Crystal & Symmetry & Theory & Result \\
\hline
rhombohedral CdCl6Na2Sn & #146 & r2SCAN+rVV10 shifted to the HSE06 gap & threshold energy for direct absorption of 1 per micrometer 4.05 eV; computed optical absorption onset relative to Eg 0.27 eV; threshold energy for direct absorption of 10 per micrometer 4.09 eV; α at 589 nm (direct transitions only) 0.00 per μm; ideal solar cell efficiency η (thickness L = 0.5 μm, direct absorption) 0.0 % \\
orthorhombic Ag2GeMgS4 & #31 & DFT-r2SCAN & m*_DOS (electrons) 0.25 m₀; effective density of states in the conduction band at 300 K 3.1e+18 cm^-3; CB1–CB2 separation 0.77 eV; effective mass of a hole (m*h) 1.1 m₀; hole density-of-states effective mass 1.8 m₀; effective valence band density of states (300 K) 6e+19 cm^-3 \\